Calculated properties

| compound | space group | system | method | Sommerfeld coefficient [mJ/(mol K²)] |
|---|---|---|---|---|
| monoclinic H<sub>2</sub>V<sub>2</sub>O<sub>5</sub> | C2/m, #12 | -1.2% biaxial strain in the (001) plane | PBEsol+DMFT | 45.459 |
| orthorhombic Co<sub>3</sub>RuPtNi<sub>3</sub> | Fmmm, #69 | - | PBEsol+DMFT | 111.68 |
| tetragonal LaTi<sub>2</sub>Ga<sub>2</sub> | I4/mmm, #139 | - | PBEsol+DMFT | 30.995 |
| monoclinic V<sub>4</sub>AgAuS<sub>8</sub> | Cm, #8 | at 3 GPa | PBEsol+DMFT | 31.70 |
| tetragonal SrRuGa | P4/nmm, #129 | - | PBEsol+DMFT | 4.506 |
| tetragonal Co<sub>3</sub>PtNi<sub>2</sub> | I4<sub>1</sub>/amd, #141 | - | PBEsol+DMFT | 126.54 |
| tetragonal ZrMoSi | I4/mmm, #139 | - | PBEsol+DMFT | 3.807 |
| Ba2CuO3 | Immm | - | PBEsol+DMFT | 1.980 |